Calculated properties

orthorhombic Ir₂Sc₃Si₄ (Pnma, no. 62) by r²SCAN => free-carrier plasma frequency 1.95 eV, root-mean-square Fermi velocity 2.48 ×10⁵ m/s, bulk resistivity × electron mean free path 35.6 ×10⁻¹⁶ Ω m², minimum unscreened plasma frequency 1.43 eV, maximum plasma energy ħω_p 2.57 eV, best-axis ρλ 23.0 ×10⁻¹⁶ Ω m²
orthorhombic Zn₆AgPt₅ (Cmmm, no. 65) by r²SCAN => free-carrier plasma frequency 6.84 eV, root-mean-square Fermi velocity 11.0 ×10⁵ m/s, bulk resistivity × electron mean free path 12.2 ×10⁻¹⁶ Ω m², minimum unscreened plasma frequency 5.94 eV, maximum plasma energy ħω_p 8.28 eV, best-axis ρλ 8.51 ×10⁻¹⁶ Ω m²
rhombohedral Cu₄Pt₃ (R3, no. 146) by r²SCAN => free-carrier plasma frequency 4.28 eV, root-mean-square Fermi velocity 4.25 ×10⁵ m/s, bulk resistivity × electron mean free path 12.1 ×10⁻¹⁶ Ω m², minimum unscreened plasma frequency 4.27 eV, maximum plasma energy ħω_p 4.30 eV, best-axis ρλ 11.5 ×10⁻¹⁶ Ω m²
rhombohedral AuTaTiC (R3m, no. 160) by r²SCAN => free-carrier plasma frequency 2.41 eV, root-mean-square Fermi velocity 3.56 ×10⁵ m/s, bulk resistivity × electron mean free path 31.7 ×10⁻¹⁶ Ω m², minimum unscreened plasma frequency 1.64 eV, maximum plasma energy ħω_p 2.72 eV, best-axis ρλ 25.2 ×10⁻¹⁶ Ω m²
La3MnN5 (I4/mcm) by r²SCAN => free-carrier plasma frequency 1.50 eV, root-mean-square Fermi velocity 1.82 ×10⁵ m/s, bulk resistivity × electron mean free path 45.2 ×10⁻¹⁶ Ω m², minimum unscreened plasma frequency 1.39 eV, maximum plasma energy ħω_p 1.56 eV, best-axis ρλ 44.4 ×10⁻¹⁶ Ω m²
Ba3In7Ga4 (C2/m) by r²SCAN => free-carrier plasma frequency 3.75 eV, root-mean-square Fermi velocity 6.13 ×10⁵ m/s, bulk resistivity × electron mean free path 23.2 ×10⁻¹⁶ Ω m², minimum unscreened plasma frequency 3.11 eV, maximum plasma energy ħω_p 4.17 eV, best-axis ρλ 20.4 ×10⁻¹⁶ Ω m²
orthorhombic Rh₄ScGe₂ (Pnma, no. 62) by r²SCAN => free-carrier plasma frequency 2.07 eV, root-mean-square Fermi velocity 2.46 ×10⁵ m/s, bulk resistivity × electron mean free path 30.4 ×10⁻¹⁶ Ω m², minimum unscreened plasma frequency 1.61 eV, maximum plasma energy ħω_p 2.71 eV, best-axis ρλ 18.3 ×10⁻¹⁶ Ω m²
tetragonal AuPt₅Fe₄ (P4/mmm, no. 123) by r²SCAN => free-carrier plasma frequency 6.53 eV, root-mean-square Fermi velocity 6.09 ×10⁵ m/s, bulk resistivity × electron mean free path 8.43 ×10⁻¹⁶ Ω m², minimum unscreened plasma frequency 5.50 eV, maximum plasma energy ħω_p 6.99 eV, best-axis ρλ 6.85 ×10⁻¹⁶ Ω m²
cubic Rh₄MgCa (F4̄3m, no. 216) by r²SCAN => free-carrier plasma frequency 4.93 eV, root-mean-square Fermi velocity 3.82 ×10⁵ m/s, bulk resistivity × electron mean free path 8.91 ×10⁻¹⁶ Ω m²
tetragonal Mn₂Hf₃Mg (P4/mmm, no. 123) by r²SCAN => free-carrier plasma frequency 2.14 eV, root-mean-square Fermi velocity 3.55 ×10⁵ m/s, bulk resistivity × electron mean free path 42.2 ×10⁻¹⁶ Ω m², minimum unscreened plasma frequency 1.97 eV, maximum plasma energy ħω_p 2.22 eV, best-axis ρλ 40.7 ×10⁻¹⁶ Ω m²
tetragonal Ga₈IrZr₂ (P4/mmm, no. 123) by r²SCAN => free-carrier plasma frequency 5.17 eV, root-mean-square Fermi velocity 7.18 ×10⁵ m/s, bulk resistivity × electron mean free path 14.2 ×10⁻¹⁶ Ω m², minimum unscreened plasma frequency 3.78 eV, maximum plasma energy ħω_p 5.74 eV, best-axis ρλ 11.7 ×10⁻¹⁶ Ω m²
monoclinic Fe₁₂Gd₂P₇ (Pm, no. 6) by r²SCAN => free-carrier plasma frequency 1.19 eV, root-mean-square Fermi velocity 1.25 ×10⁵ m/s, bulk resistivity × electron mean free path 47.5 ×10⁻¹⁶ Ω m², minimum unscreened plasma frequency 1.00 eV, maximum plasma energy ħω_p 1.39 eV, best-axis ρλ 36.3 ×10⁻¹⁶ Ω m²
In4SbS8 (Cm) by r²SCAN+rVV10 => free-carrier plasma frequency 0.25 eV, root-mean-square Fermi velocity 1.44 ×10⁵ m/s, minimum unscreened plasma frequency 0.15 eV, maximum plasma energy ħω_p 0.31 eV, best-axis ρλ 874 ×10⁻¹⁶ Ω m², degree of transport spin polarisation -56 %
hexagonal Rh₂La₃CaSi₆ (P6/mmm, no. 191) by r²SCAN => free-carrier plasma frequency 2.75 eV, root-mean-square Fermi velocity 4.29 ×10⁵ m/s, bulk resistivity × electron mean free path 29.8 ×10⁻¹⁶ Ω m², minimum unscreened plasma frequency 2.72 eV, maximum plasma energy ħω_p 2.82 eV, best-axis ρλ 24.6 ×10⁻¹⁶ Ω m²
tetragonal GaZn₂Ni₅B₂ (P4/mbm, no. 127) by r²SCAN => free-carrier plasma frequency 3.84 eV, root-mean-square Fermi velocity 3.87 ×10⁵ m/s, bulk resistivity × electron mean free path 14.0 ×10⁻¹⁶ Ω m², minimum unscreened plasma frequency 3.04 eV, maximum plasma energy ħω_p 5.06 eV, best-axis ρλ 8.86 ×10⁻¹⁶ Ω m²
beta-AlLi (Fd3̄m, no. 227) by r²SCAN => free-carrier plasma frequency 2.64 eV, root-mean-square Fermi velocity 4.96 ×10⁵ m/s, bulk resistivity × electron mean free path 41.5 ×10⁻¹⁶ Ω m²
ScNbCo2 (P4/mmm) by r²SCAN => free-carrier plasma frequency 3.53 eV, root-mean-square Fermi velocity 3.78 ×10⁵ m/s, bulk resistivity × electron mean free path 16.5 ×10⁻¹⁶ Ω m², minimum unscreened plasma frequency 2.69 eV, maximum plasma energy ħω_p 3.88 eV, best-axis ρλ 13.8 ×10⁻¹⁶ Ω m²
GdCuZn2 (Cmcm) by r²SCAN => free-carrier plasma frequency 4.22 eV, root-mean-square Fermi velocity 4.87 ×10⁵ m/s, bulk resistivity × electron mean free path 14.6 ×10⁻¹⁶ Ω m², minimum unscreened plasma frequency 3.71 eV, maximum plasma energy ħω_p 4.62 eV, best-axis ρλ 12.1 ×10⁻¹⁶ Ω m²
orthorhombic Ir₃U₂Si₅ (Ibam, no. 72) by r²SCAN => free-carrier plasma frequency 1.52 eV, root-mean-square Fermi velocity 1.66 ×10⁵ m/s, bulk resistivity × electron mean free path 38.9 ×10⁻¹⁶ Ω m², minimum unscreened plasma frequency 1.16 eV, maximum plasma energy ħω_p 1.88 eV, best-axis ρλ 27.8 ×10⁻¹⁶ Ω m²
Rh2Pt6Sn (P42/mnm) by r²SCAN => free-carrier plasma frequency 4.92 eV, root-mean-square Fermi velocity 3.85 ×10⁵ m/s, bulk resistivity × electron mean free path 8.53 ×10⁻¹⁶ Ω m², minimum unscreened plasma frequency 4.68 eV, maximum plasma energy ħω_p 5.04 eV, best-axis ρλ 8.06 ×10⁻¹⁶ Ω m²
hexagonal PtY₂As₂ (P6₃mc, no. 186) by r²SCAN => free-carrier plasma frequency 1.86 eV, root-mean-square Fermi velocity 4.58 ×10⁵ m/s, bulk resistivity × electron mean free path 67.2 ×10⁻¹⁶ Ω m², minimum unscreened plasma frequency 1.85 eV, maximum plasma energy ħω_p 1.86 eV, best-axis ρλ 61.1 ×10⁻¹⁶ Ω m²
Ca4AgAu3 (Pmm2) by r²SCAN => free-carrier plasma frequency 4.54 eV, root-mean-square Fermi velocity 5.58 ×10⁵ m/s, bulk resistivity × electron mean free path 15.4 ×10⁻¹⁶ Ω m², minimum unscreened plasma frequency 3.93 eV, maximum plasma energy ħω_p 5.42 eV, best-axis ρλ 11.3 ×10⁻¹⁶ Ω m²
tetragonal GaNi₅Te₂ (I4/mmm, no. 139) by r²SCAN+rVV10 => free-carrier plasma frequency 3.11 eV, root-mean-square Fermi velocity 4.14 ×10⁵ m/s, bulk resistivity × electron mean free path 21.9 ×10⁻¹⁶ Ω m², minimum unscreened plasma frequency 1.51 eV, maximum plasma energy ħω_p 3.66 eV, best-axis ρλ 15.7 ×10⁻¹⁶ Ω m²
tetragonal AgCo₄Sc₅ (P4/mmm, no. 123) by r²SCAN => free-carrier plasma frequency 3.11 eV, root-mean-square Fermi velocity 3.95 ×10⁵ m/s, bulk resistivity × electron mean free path 22.6 ×10⁻¹⁶ Ω m², minimum unscreened plasma frequency 1.26 eV, maximum plasma energy ħω_p 3.70 eV, best-axis ρλ 16.6 ×10⁻¹⁶ Ω m²
tetragonal La₂SrGeN (P4/mmm, no. 123) by r²SCAN+rVV10 => free-carrier plasma frequency 3.40 eV, root-mean-square Fermi velocity 5.14 ×10⁵ m/s, bulk resistivity × electron mean free path 22.1 ×10⁻¹⁶ Ω m², minimum unscreened plasma frequency 3.07 eV, maximum plasma energy ħω_p 3.56 eV, best-axis ρλ 20.2 ×10⁻¹⁶ Ω m²
CaPtCuGe2 (I-4m2) by r²SCAN => free-carrier plasma frequency 5.53 eV, root-mean-square Fermi velocity 6.98 ×10⁵ m/s, bulk resistivity × electron mean free path 11.9 ×10⁻¹⁶ Ω m², minimum unscreened plasma frequency 5.32 eV, maximum plasma energy ħω_p 5.92 eV, best-axis ρλ 11.7 ×10⁻¹⁶ Ω m²
monoclinic Au₃Ag₈Pd (P2/m, no. 10) by r²SCAN => free-carrier plasma frequency 7.10 eV, root-mean-square Fermi velocity 11.7 ×10⁵ m/s, bulk resistivity × electron mean free path 11.8 ×10⁻¹⁶ Ω m², minimum unscreened plasma frequency 6.73 eV, maximum plasma energy ħω_p 7.44 eV, best-axis ρλ 10.9 ×10⁻¹⁶ Ω m²
orthorhombic Ga₂CoY (Cmmm, no. 65) by r²SCAN => free-carrier plasma frequency 1.99 eV, root-mean-square Fermi velocity 2.41 ×10⁵ m/s, bulk resistivity × electron mean free path 32.8 ×10⁻¹⁶ Ω m², minimum unscreened plasma frequency 1.36 eV, maximum plasma energy ħω_p 2.67 eV, best-axis ρλ 19.9 ×10⁻¹⁶ Ω m²
rhombohedral Rh₂RuSc₄ (R3̄m, no. 166) by r²SCAN => free-carrier plasma frequency 2.67 eV, root-mean-square Fermi velocity 3.03 ×10⁵ m/s, bulk resistivity × electron mean free path 22.4 ×10⁻¹⁶ Ω m², minimum unscreened plasma frequency 2.62 eV, maximum plasma energy ħω_p 2.78 eV, best-axis ρλ 20.8 ×10⁻¹⁶ Ω m²
Pd12GeBi3 (P4/mmm) by r²SCAN => free-carrier plasma frequency 3.55 eV, root-mean-square Fermi velocity 3.27 ×10⁵ m/s, bulk resistivity × electron mean free path 15.1 ×10⁻¹⁶ Ω m², minimum unscreened plasma frequency 3.15 eV, maximum plasma energy ħω_p 3.73 eV, best-axis ρλ 13.4 ×10⁻¹⁶ Ω m²
hexagonal NiLa₂As₂ (P6₃/mmc, no. 194) by r²SCAN => free-carrier plasma frequency 1.33 eV, root-mean-square Fermi velocity 2.94 ×10⁵ m/s, bulk resistivity × electron mean free path 84.9 ×10⁻¹⁶ Ω m², minimum unscreened plasma frequency 1.06 eV, maximum plasma energy ħω_p 1.45 eV, best-axis ρλ 73.3 ×10⁻¹⁶ Ω m²
tetragonal In₈MgSr₂ (P4/mmm, no. 123) by r²SCAN => free-carrier plasma frequency 5.36 eV, root-mean-square Fermi velocity 8.51 ×10⁵ m/s, bulk resistivity × electron mean free path 15.4 ×10⁻¹⁶ Ω m², minimum unscreened plasma frequency 5.34 eV, maximum plasma energy ħω_p 5.39 eV, best-axis ρλ 14.5 ×10⁻¹⁶ Ω m²